| Crystal | Symmetry | System | Method | Remark | Result |
|---|---|---|---|---|---|
| Pt16ZrBi | C2/m | - | SOGGA11 | - | density of states within about 0.4 eV of the Fermi level 0.906 states/eV per atom |
| zinc-blende gallium antimonide | F-43m | Be_{Ga}–Ga_{Sb} pair | r²SCAN | - | metastable transition level above valence band (-1/-2) 0.42 eV; metastable transition level above valence band (-2/-3) 0.51 eV |
| ordered BaHf0.75Ti0.25O3 | Amm2 | - | r²SCAN | - | elastic constant (C44) 103 GPa; elastic constant (C55) 101 GPa; elastic constant (C66) 102 GPa |
| Sr12Bi4PN3 | Im-3m | - | r²SCAN+rVV10 | - | mean electron mass 0.31 m_e |
| ordered FeSb1.5As0.5 | Pm | - | r²SCAN | - | electrons per atom (filled shells, As 4s) 1.7; band centre from the Fermi level (filled shells, As 4s) -10.98 eV; electrons per atom (filled shells, As 4p) 3.6; band centre from the Fermi level (filled shells, As 4p) -3.22 eV |
| RbBS3 | P21/c | As_{S} center, at (0.43, 0.68, 0.67), Wyckoff 4e, for the growth condition that minimizes the defect's E_f | r²SCAN with HSE06 band edges | - | formation energy with Fermi level in mid gap 1.05 eV |
| Pb7Se3Te4 | P1 | neutral Te vacancy (site 1 of 4), 42-atom cell, from the pure elements | r²SCAN+SOC | doubtful: it includes the strain energy of another functional's geometry | defect formation energy 1.95 eV |
| Ca3PtIn3Si2 | P-62m | - | r²SCAN | - | volume 22.5 Å³/atom |
| P63/mmc GaS(0001) on Fm-3m GeTe(100) | - | - | r²SCAN+rVV10 | - | work of separation 0.296 J/m²; shortest distance across 3.67 Å; interface dipole -0.0207 eV |
| WB(001) (I41/amd)/AgBr(100) (Fm-3m) interface | - | - | r²SCAN+rVV10 | - | shortest distance across 2.21 Å; interface dipole -0.31 eV |
| Sr3Co2O5Cl2 | Imm2 | - | r²SCAN+U | - | electron density of states mass 5.3 m_e; effective density of conduction states at 300 K 3.1e+20 per cm³; distance to the next conduction band of its spin 0.11 eV; hole mass 1.4 m_e; hole density of states mass 6.1 m_e; effective density of valence states at 300 K 3.7e+20 per cm³ |
| LaYSe3 | Pnma | - | r²SCAN+rVV10 | - | elastic constant (C44) 38.2 GPa; elastic constant (C55) 37.6 GPa; elastic constant (C66) 47.4 GPa |